Task: estimate the HSE06 with r²SCAN's spin-orbit shift result for monolayer WTe2 stacked on monolayer MoTe2.
Answer: calculated energy gap of MoTe2 1.367 eV and calculated energy gap of WTe2 1.139 eV

Q: What does HSE06 with r²SCAN's spin-orbit shift give for monolayer WS2 stacked on monolayer Mo0.5W0.5Se2?
A: The calculated energy gap of Mo0.5W0.5Se2 is 1.759 eV and the calculated energy gap of WS2 is 2.044 eV.

Task: estimate the HSE06 with r²SCAN's spin-orbit shift result for monolayer PtTeSe stacked on monolayer WTe2.
Answer: calculated energy gap of WTe2 1.14 eV and calculated energy gap of PtTeSe 1.13 eV

Q: What does HSE06 with r²SCAN's spin-orbit shift give for SnS2 on GaS?
A: The calculated energy gap of GaS is 3.297 eV and the calculated energy gap of SnS2 is 2.457 eV.

Q: What does HSE06 with r²SCAN's spin-orbit shift give for monolayer Bi2Se3 stacked on monolayer GeH (remark: unreliable, as it has next to no gap)?
A: The calculated energy gap of GeH is 1.95 eV and the calculated energy gap of Bi2Se3 is 0.915 eV.

Task: estimate the HSE06 with r²SCAN's spin-orbit shift result for monolayer PbO stacked on monolayer PtTeS (remark: unreliable, as it has next to no gap).
Answer: calculated energy gap of PtTeS 1.23 eV and calculated energy gap of PbO 3.56 eV

Q: What does HSE06 with r²SCAN's spin-orbit shift give for monolayer MoSi2N4 stacked on monolayer SnS2?
A: The calculated energy gap of SnS2 is 2.457 eV and the calculated energy gap of MoSi2N4 is 2.396 eV.

Task: estimate the HSE06 with r²SCAN's spin-orbit shift result for WTeS on PdSe2.
Answer: calculated energy gap of PdSe2 2.25 eV and calculated energy gap of WTeS 1.65 eV

Q: What does HSE06 with r²SCAN's spin-orbit shift give for monolayer PtSeS stacked on monolayer GaSe?
A: The calculated energy gap of GaSe is 2.98 eV and the calculated energy gap of PtSeS is 2.11 eV.

Task: estimate the HSE06 with r²SCAN's spin-orbit shift result for monolayer MgCl2 stacked on monolayer HgI2.
Answer: calculated energy gap of HgI2 2.56 eV and calculated energy gap of MgCl2 7.44 eV